{"compound": "P2Se5", "space_group": "P21/c", "method": "PBE+D3", "conventional cell volume [Å³]": 696.6, "number of formula units Z": 4}
{"compound": "CoC4O4·6H2O", "space_group": "P21/c", "method": "r2SCAN+U+rVV10", "conventional cell volume [Å³]": 456.8, "number of formula units Z": 2, "volume per atom [Å³]": 8.460}
{"compound": "PbSn3S3Se", "space_group": "Pmmm", "method": "r2SCAN", "conventional cell volume [Å³]": 205.1, "number of atoms in the cell": 8}
{"compound": "OsK2O2Br4", "space_group": "I4/mmm", "method": "MACE-MPA-0+D3(BJ) (machine-learned potential)", "conventional cell volume (Z = 2) [Å³]": 503.3}
{"compound": "FeMn", "space_group": "Pm-3m", "method": "PBE", "conventional cell volume (2 atoms) [Å³]": 22.20}
{"compound": "Cu7Al2O10", "space_group": "C2/m", "method": "PBEsol", "conventional cell volume (Z = 4) [Å³]": 780.5}
{"compound": "KLaZr2O6", "space_group": "P4/mmm", "method": "MACE-MPA-0 (machine-learned potential)", "conventional cell volume [Å³]": 145.5, "number of atoms in the cell": 10}
{"compound": "Hf2Zr7C6", "space_group": "P1", "method": "PET-OMAD-S (machine-learned potential)", "conventional cell volume [Å³]": 228.2, "number of atoms in the cell": 15, "volume per atom [Å³]": 15.22}
{"compound": "GaIn2Mg3As3Se3", "space_group": "P3m1", "method": "HSE06", "conventional cell volume [Å³]": 319.7, "number of formula units Z": 1}
{"compound": "lanthanum indate (LaInO3)", "space_group": "Imma", "method": "rSCAN", "conventional cell volume [Å³]": 282.1, "number of formula units Z": 4}
{"compound": "beta-palladium dichloride", "method": "r2SCAN+rVV10", "conventional cell volume (hexagonal axes, 54 atoms) [Å³]": 1233}
{"compound": "Ta2Cd", "space_group": "I4/mmm", "method": "vdW-DF", "conventional cell volume [Å³]": 119.0, "number of formula units Z": 2}
{"compound": "Hf3GeO8", "space_group": "P-43m", "method": "LDA", "conventional cell volume [Å³]": 123.6, "number of formula units Z": 1}
{"compound": "Sc2SeS", "space_group": "R-3m", "method": "r2SCAN", "conventional cell volume (hexagonal axes) [Å³]": 228.2, "number of formula units Z": 3}
{"compound": "In4As3P", "space_group": "Pmm2", "method": "r2SCAN", "conventional cell volume [Å³]": 222.2, "number of formula units Z": 1}
{"compound": "Ba5PdAu4", "space_group": "P4/mmm", "method": "r2SCAN", "conventional cell volume [Å³]": 310.5, "number of formula units Z": 1, "volume per atom [Å³]": 31.05}
{"compound": "TaGdC2", "space_group": "R-3m", "method": "r2SCAN", "conventional cell volume (hexagonal axes, Z = 3) [Å³]": 160.6}
{"compound": "CdPbSSe", "space_group": "R3m", "method": "vdW-DF-C09", "conventional cell volume (hexagonal axes) [Å³]": 291.4, "number of atoms in the cell": 12}
{"compound": "magnesium tantalate (MgTa2O6)", "space_group": "Cmmm", "method": "PBEsol", "conventional cell volume (Z = 4) [Å³]": 413.1}
{"compound": "Tl2CuSe2O6", "space_group": "C2/m", "method": "r2SCAN+rVV10", "conventional cell volume [Å³]": 375.1, "number of formula units Z": 2, "volume per atom [Å³]": 17.05}
{"compound": "Ni2GeSi", "space_group": "P21/m", "method": "r2SCAN", "conventional cell volume [Å³]": 100.9, "number of formula units Z": 2, "volume per atom [Å³]": 12.61}
{"compound": "AuRbTe", "space_group": "P63/mmc", "method": "HSE06", "conventional cell volume [Å³]": 204.1, "number of formula units Z": 2}
{"compound": "Ir2SnAs4Te", "space_group": "Pnnm", "method": "r2SCAN", "conventional cell volume (32 atoms) [Å³]": 690.6}
{"compound": "SnCuPdRh", "space_group": "F-43m", "method": "r2SCAN", "conventional cell volume [Å³]": 239.4, "number of atoms in the cell": 16}